{"compound": "MgSO4", "space_group": "Pmn2_1", "method": "r²SCAN", "volume of the conventional unit cell (Z = 2) [Å³]": 127.0, "volume per atom [Å³]": 10.58}
{"compound": "CoNiYO4", "space_group": "P2_1/c", "method": "r2SCAN+U", "volume of the conventional unit cell (Z = 8) [Å³]": 560.6, "volume per atom [Å³]": 10.01}
{"compound": "HgCs2GeSe4", "space_group": "I-42m", "method": "r²SCAN", "volume of the conventional unit cell [Å³]": 531.5, "number of atoms in the cell": 16}
{"compound": "Cu2CaS2", "space_group": "P4_2/m", "method": "r²SCAN", "volume of the conventional unit cell [Å³]": 196.7, "number of formula units Z": 2, "volume per atom [Å³]": 19.67}
{"compound": "Ir2NiScB", "space_group": "P4/mmm", "method": "r²SCAN", "volume of the conventional unit cell [Å³]": 66.05, "number of formula units Z": 1}
{"compound": "LaPdGa3", "space_group": "I4mm", "method": "r²SCAN", "volume of the conventional unit cell (10 atoms) [Å³]": 200.3, "volume per atom [Å³]": 20.03}
{"compound": "TlCsGeS3", "space_group": "P-1", "method": "r2SCAN+rVV10", "volume of the conventional unit cell [Å³]": 360.6, "number of atoms in the cell": 12, "volume per atom [Å³]": 30.05}
{"compound": "CaS2O7", "space_group": "P-1", "method": "r²SCAN", "volume of the conventional unit cell (Z = 2) [Å³]": 336.4}
{"compound": "SrTiB2O6", "space_group": "P6_3/m", "method": "r²SCAN", "volume of the conventional unit cell (Z = 2) [Å³]": 226.8}
{"compound": "W4HfC5", "space_group": "R-3m", "method": "PET-OMat-S (machine-learned potential)", "volume of the conventional unit cell (hexagonal axes) [Å³]": 326.6, "number of atoms in the cell": 30}
{"compound": "Re2TaTi", "space_group": "Fm-3m", "method": "PET-MAD-S 1.6 (machine-learned potential)", "volume of the conventional unit cell [Å³]": 251.8, "number of formula units Z": 4, "volume per atom [Å³]": 15.74}
{"compound": "GaZnAu4Ce", "space_group": "P4/nmm", "method": "GGA-PBEsol", "volume of the conventional unit cell (Z = 2) [Å³]": 256.6}